Computed values

| Formula | Space group | System | Method | Remark | Result | lab value |
|---|---|---|---|---|---|---|
| Y₆Si₂PSe₃ | C2/m, monoclinic | - | r²SCAN | - | energy above the hull (EAH) 3 meV atom⁻¹; E_coh per atom 5.46 eV/atom; N(E_F) 0.18 per eV per atom; bare electronic specific heat coefficient γ 5.0 mJ/(mol K²); mass per unit volume 4.86 g/cm³ | - |
| Ru₃Sc₃Ge₂Si | P-62m, hexagonal | - | r²SCAN | - | energy above the hull (EAH) 0.0 meV atom⁻¹; E_coh per atom 5.78 eV/atom; N(E_F) 0.24 per eV per atom; bare electronic specific heat coefficient γ 5.13 mJ/(mol K²); mass per unit volume 7.17 g/cm³ | - |
| Ag2In2Te3Se | C2 | - | r²SCAN+rVV10 | - | vib. entropy (50 K) 85.6 J/(mol K); vib. entropy (100 K) 176.8 J/(mol K); vib. entropy (200 K) 299.2 J/(mol K); vib. entropy (298 K) 375.2 J/(mol K); vib. entropy (600 K) 512.8 J/(mol K); vib. entropy (1000 K) 614.4 J/(mol K) | - |
| GaYGe | I4₁md, tetragonal | - | r²SCAN | - | energy above the hull (EAH) 30 meV atom⁻¹; E_coh per atom 4.32 eV/atom; N(E_F) 0.25 per eV per atom; bare electronic specific heat coefficient γ 1.77 mJ/(mol K²); mass per unit volume 6.22 g/cm³ | - |
| melt-quenched amorphous Hf₀.₄₉Ti₀.₂₃Zr₀.₁₆Sc₀.₁₂O₁.₉₄ | - | - | r²SCAN+rVV10 | a learned potential made the glass | vibrational entropy at 300 K 2.29 k_B per atom; vibrational zero-point energy 69.7 meV atom⁻¹ | - |
| Al₈Ni₂Ca | Pbam, orthorhombic | - | r²SCAN | - | energy above the hull (EAH) 0.0 meV atom⁻¹; E_coh per atom 4.05 eV/atom; N(E_F) 0.31 per eV per atom; bare electronic specific heat coefficient γ 7.9 mJ/(mol K²); mass per unit volume 3.50 g/cm³ | - |
| EuRu2Si2 | I4/mmm | - | r²SCAN | - | energy above the hull (EAH) 0.0 meV atom⁻¹; E_coh per atom 5.64 eV/atom; N(E_F) 0.66 per eV per atom; bare electronic specific heat coefficient γ 7.80 mJ/(mol K²); mass per unit volume 7.84 g/cm³ | - |
| Ni₄Y₃B₄C₃ | I4/mmm, tetragonal | - | r²SCAN | - | heat capacity C_v at 50 K 31 J/(mol K); heat capacity C_v at 100 K 109 J/(mol K); heat capacity C_v at 200 K 214 J/(mol K); heat capacity C_v at 298 K 266 J/(mol K); heat capacity C_v at 600 K 321 J/(mol K); heat capacity C_v at 1000 K 337 J/(mol K) | - |
| In₂AuPd₈ | C2/m, monoclinic | - | r²SCAN | - | energy above the hull (EAH) 36 meV atom⁻¹; E_coh per atom 4.08 eV/atom; N(E_F) 0.40 per eV per atom; bare electronic specific heat coefficient γ 10.4 mJ/(mol K²); mass per unit volume 12.07 g/cm³; ΔE_f with SOC -0.355 eV/atom | - |
| rhombohedral barium titanate (BaTiO3) | R3m, rhombohedral | 15 GPa | r²SCAN | - | CTE perpendicular to c at 300 K 7.894 ppm/K; c-axis coefficient of thermal expansion (CTE) at 300 K 7.842 ppm/K; constant-pressure heat capacity at 300 K 99.05 J/(mol K); 298.15 K entropy 95.50 J/(mol K) | BaTiO3 (P4mm) at ambient pressure: linear thermal expansion coefficient = 6.2 10⁻⁶/K (single crystal, along c, 277 to 293 K), heat capacity = 100 J/(mol K), standard entropy = 107.9 J/(mol K) (298 K); BaTiO3 (tetragonal, P4mm) at ambient pressure: linear thermal expansion coefficient = 15.7 10⁻⁶/K (single crystal, in the basal plane, 293 K) |
| YSc2Ag2 | P4/mbm | - | r²SCAN | - | energy above the hull (EAH) 93 meV atom⁻¹; E_coh per atom 3.74 eV/atom; N(E_F) 1.03 per eV per atom; bare electronic specific heat coefficient γ 12.15 mJ/(mol K²); mass per unit volume 5.73 g/cm³ | - |
| CoNiSr₂O₆ | I4/mmm, tetragonal | - | r²SCAN+U | - | energy above the hull (EAH) 107 meV atom⁻¹; N(E_F) 0.37 per eV per atom; bare electronic specific heat coefficient γ 8.7 mJ/(mol K²); mass per unit volume 5.76 g/cm³ | - |
| LaCo2SnSi | I4mm | - | PBEsol+DMFT | - | Sommerfeld coefficient 10.435 mJ/(mol K²) | - |
| La4NiPt3 | Pmm2 | - | r²SCAN | - | energy above the hull (EAH) 6 meV atom⁻¹; E_coh per atom 5.69 eV/atom; N(E_F) 0.74 per eV per atom; bare electronic specific heat coefficient γ 14.00 mJ/(mol K²); mass per unit volume 10.06 g/cm³; ΔE_f with SOC -0.989 eV/atom | - |
| BiLa₄Te₃ | I4/mmm, tetragonal | - | r²SCAN+rVV10 | - | energy above the hull (EAH) 0.0 meV atom⁻¹; E_coh per atom 5.09 eV/atom; N(E_F) 0.57 per eV per atom; bare electronic specific heat coefficient γ 10.80 mJ/(mol K²); mass per unit volume 6.93 g/cm³; ΔE_f with SOC -1.711 eV/atom | - |
| Hf6Fe5Ni | Immm | - | r²SCAN | - | energy above the hull (EAH) 67 meV atom⁻¹; E_coh per atom 5.69 eV/atom; N(E_F) 0.41 per eV per atom; bare electronic specific heat coefficient γ 11.5 mJ/(mol K²); mass per unit volume 12.52 g/cm³; ΔE_f with SOC -0.190 eV/atom | - |
| Ca2Co3Au | R-3m | +2% biaxial strain in the (10-10) plane | PBEsol+DMFT | - | Sommerfeld coefficient 168.30 mJ/(mol K²) | - |
| YRh2B2C | Fmmm | - | PBEsol+DMFT | - | Sommerfeld coefficient 4.284 mJ/(mol K²) | - |
| Ba₂Se | P-3m1, trigonal | - | r²SCAN+rVV10 | - | energy above the hull (EAH) 85 meV atom⁻¹; E_coh per atom 3.90 eV/atom; N(E_F) 0.65 per eV per atom; bare electronic specific heat coefficient γ 4.56 mJ/(mol K²); mass per unit volume 4.05 g/cm³ | - |
| MoSi2-type ZnTi₂ | - | - | r²SCAN | - | heat capacity C_v at 50 K 16.5 J/(mol K); heat capacity C_v at 100 K 42.9 J/(mol K); heat capacity C_v at 200 K 63.6 J/(mol K); heat capacity C_v at 298 K 69.6 J/(mol K); heat capacity C_v at 600 K 73.5 J/(mol K); heat capacity C_v at 1000 K 74.4 J/(mol K) | - |
| Mg₈Co | P-62m, hexagonal | - | PBEsol+DMFT | - | Sommerfeld coefficient 11.133 mJ/(mol K²) | - |
| amorphous Hf54Si39Al7 oxynitride with 50% N | - | - | r²SCAN+rVV10 | a learned potential made the glass | vibrational entropy at 300 K 2.02 k_B per atom; vibrational zero-point energy 85.1 meV atom⁻¹ | - |
| Sn₄Ga₃AgSr₂ | P-4m2, tetragonal | - | r²SCAN | - | energy above the hull (EAH) 71 meV atom⁻¹; E_coh per atom 3.14 eV/atom; N(E_F) 0.28 per eV per atom; bare electronic specific heat coefficient γ 6.6 mJ/(mol K²); mass per unit volume 6.16 g/cm³; ΔE_f with SOC -0.339 eV/atom | - |
| Ti₂MgO₄ | Cmcm, orthorhombic | - | PBEsol+DMFT | - | Sommerfeld coefficient 9.170 mJ/(mol K²) | - |
| Ag₃Pd₆Ta | P2₁/m, monoclinic | - | r²SCAN | - | energy above the hull (EAH) 40 meV atom⁻¹; E_coh per atom 4.35 eV/atom; N(E_F) 0.39 per eV per atom; bare electronic specific heat coefficient γ 9.2 mJ/(mol K²); mass per unit volume 11.95 g/cm³; ΔE_f with SOC -0.232 eV/atom | - |
| Bi₂FeGd₆ | P-62m, hexagonal | - | r²SCAN+rVV10 | - | energy above the hull (EAH) 0.0 meV atom⁻¹; E_coh per atom 4.54 eV/atom; N(E_F) 0.63 per eV per atom; bare electronic specific heat coefficient γ 13.41 mJ/(mol K²); mass per unit volume 9.15 g/cm³; ΔE_f with SOC -0.556 eV/atom | - |
| AlPdBa | P4/nmm, tetragonal | - | r²SCAN+rVV10 | - | energy above the hull (EAH) 34 meV atom⁻¹; E_coh per atom 4.06 eV/atom; N(E_F) 0.62 per eV per atom; bare electronic specific heat coefficient γ 4.38 mJ/(mol K²); mass per unit volume 5.49 g/cm³ | - |
| NiSeCl | Pmmn, orthorhombic | - | r²SCAN+rVV10 | - | energy above the hull (EAH) 117 meV atom⁻¹; E_coh per atom 3.60 eV/atom; N(E_F) 0.32 per eV per atom; bare electronic specific heat coefficient γ 2.28 mJ/(mol K²); mass per unit volume 5.00 g/cm³ | - |
| CuLi₇Si₂ | Pnma, orthorhombic | - | r²SCAN | - | energy above the hull (EAH) 3 meV atom⁻¹; E_coh per atom 2.67 eV/atom; N(E_F) 0.18 per eV per atom; bare electronic specific heat coefficient γ 4.1 mJ/(mol K²); mass per unit volume 1.87 g/cm³ | - |
| PdHfSi | P-62m, hexagonal | - | PET-OMAD-S (machine-learned potential) | - | lowest zone-centre optic mode frequency (negative when imaginary) 99.17 cm⁻¹; mean linear thermal expansivity at 300 K 9.366 ppm/K; Grüneisen parameter at 300 K 1.908; constant-pressure heat capacity at 300 K 69.99 J/(mol K); 298.15 K entropy 96.30 J/(mol K) | - |
| MoP | P63/mmc | - | r²SCAN | - | 298.15 K entropy 46.76 J/(mol K) | - |
| MoTi | Cmme, orthorhombic | - | PBEsol+DMFT | - | Sommerfeld coefficient 7.866 mJ/(mol K²) | - |